Calculated properties

We ran r2SCAN on SrNiSi (P213) and found that its Sr 4d PDOS at EF (states/eV/Sr atom) is 0.16, its Ni 3d PDOS at EF (states/eV/Ni atom) is 0.16 and its Si 3p PDOS at EF (states/eV/Si atom) is 0.21.
When B on C's site next to Sn on C's site in C (Fd-3m) is calculated with r2SCAN, the (+/0) defect level above the top of the valence band is 0.79 eV and the (0/-) defect level above the top of the valence band is 2.02 eV.
We ran r2SCAN+rVV10 on C15H15N3O5Zn (#2) and found that its electric field gradient Vzz at Zn is 5.37 ×10²¹ V/m², its Zn-site field-gradient asymmetry parameter is 0.32, its modulus of the zinc nuclear quadrupole coupling e²Qq/h is 15.8 MHz and its highest Zn NQR frequency is 4.66 MHz.
We ran r2SCAN on fluorite-type PtSn2 and found that its nearest-neighbour Pt–Sn distance is 2.81 Å.
When Y3Mg3Pt2Au (P-62m) is calculated with r2SCAN, the K0 is 86 GPa.
We ran r2SCAN on ZrPd5As (P4/mmm) and found that its atomic volume is 16.4 Å^3/atom.
When HfTi2Pd2 (#139) is calculated with r2SCAN, the nearest-neighbour Ti–Pd distance is 2.70 Å and the nearest-neighbour Hf–Pd distance is 2.92 Å.
We ran r2SCAN on Y2Co5Si4 (#69) and found that its average Y Bader charge is 1.74 e, its average Co Bader charge is -0.79 e and its average Si Bader charge is 0.12 e.
We ran r2SCAN+U+rVV10 shifted to the HSE06 gap on ordered Rb1.5Li0.5CoBr4 (#164) and found that its refractive index in the long-wavelength limit is 1.73, its ε∞ is 2.98, its refractive index at 589 nm is 1.76, its long-wavelength refractive-index anisotropy is 0.027, its birefringence at 589 nm is 0.029 and its constringence is 30.
When n-type carriers in ZnBeS2 (#8) is calculated with HSE06 with spin–orbit coupling, the Seebeck coefficient α for a doping density of 1e+18/cm³ at 300 K is -468 uV/K, the Seebeck coefficient α for a doping density of 1e+19/cm³ at 300 K is -276 uV/K, the Seebeck coefficient α for a doping density of 1e+20/cm³ at 300 K is -117 uV/K and the Seebeck coefficient α for a doping density of 1e+21/cm³ at 300 K is -30 uV/K.
When Ca2Pd2Pt2P3 (#119) is calculated with r2SCAN, the K0 is 127 GPa.
When SrGe2P2 (#105) is calculated with r2SCAN, the phonon cutoff frequency is 385 cm-1, the highest Γ-point LO phonon wavenumber is 380 cm-1, the average phonon frequency is 194 cm-1, the θD (from mean phonon frequency) is 371 K, the widest phononic band gap is 36 cm-1 and the zero-point vibrational energy (ZPVE) is 36.0 meV per atom.